r2SCAN with the gap of HSE06, with independent particles predicts that NaI₃O₈ (No. 81) (gap: HSE06, wavelength: 193, period: 100, width: 30, height: 220) has a film's refractive index n at 193 nm of 2.27 and a film's extinction coefficient k at 193 nm of 1.15.